Q: What does r²SCAN give for the SrTe (10-10) surface in P6_3/mmc (film thickness 8.0 Å)?
A: The surface energy is 0.48 J/m².